First-principles data

With PET-MAD-S 1.6 (machine-learned potential), we obtain for CsPF4 in C2 a unit cell volume (12 atoms) of 248.1 Å³.